Calculated properties

[r2SCAN shifted to the HSE06 gap] monoclinic Na2Ga2O2SeS in #6: refractive index at long wavelengths = 1.94, electronic permittivity = 3.78, refractive index at 589 nm = 2.01, birefringence at long wavelengths = 0.224, birefringence at 589 nm = 0.269, Abbe number = 20
[r2SCAN+U+rVV10 shifted to the HSE06 gap] FeSi2O6 in C2/c: refractive index at long wavelengths = 1.91, electronic permittivity = 3.64, refractive index at 589 nm = 2.01, birefringence at long wavelengths = 0.156, birefringence at 589 nm = 0.205, Abbe number = 9.3
[r2SCAN+U shifted to the HSE06 gap] ScCrF6 in Fm-3m: refractive index at long wavelengths = 1.46, electronic permittivity = 2.14, refractive index at 589 nm = 1.47, Abbe number = 63, onset of direct absorption at 1 per μm = 6.73 eV, calculated onset above band gap = 1.19 eV
[r2SCAN shifted to the HSE06 gap] Cs7Cu6F19 in P21/c: refractive index at long wavelengths = 1.53, electronic permittivity = 2.34, refractive index at 589 nm = 1.54, birefringence at long wavelengths = 0.012, birefringence at 589 nm = 0.015, Abbe number = 50
[r2SCAN+rVV10 shifted to the HSE06 gap] orthorhombic Rb5AsS4Cl2 in #38: refractive index at long wavelengths = 1.76, electronic permittivity = 3.09, refractive index at 589 nm = 1.80, birefringence at long wavelengths = 0.009, birefringence at 589 nm = 0.008, Abbe number = 24
[r2SCAN+rVV10 shifted to the HSE06 gap] Er2OBr3 in C2/m: refractive index at long wavelengths = 2.30, electronic permittivity = 5.29, birefringence at long wavelengths = 0.178, birefringence at 589 nm = 0.531, onset of direct absorption at 1 per μm = 1.68 eV
[r2SCAN shifted to the HSE06 gap] monoclinic RaIn2F8 in #12: refractive index at long wavelengths = 1.59, electronic permittivity = 2.52, refractive index at 589 nm = 1.60, birefringence at long wavelengths = 0.014, birefringence at 589 nm = 0.015, Abbe number = 77
[r2SCAN+rVV10 shifted to the HSE06 gap] monoclinic Ba4AsS2Br in #10: refractive index at long wavelengths = 2.37, electronic permittivity = 5.61, refractive index at 589 nm = 2.48, birefringence at long wavelengths = 0.071, birefringence at 589 nm = 0.217, onset of direct absorption at 1 per μm = 1.13 eV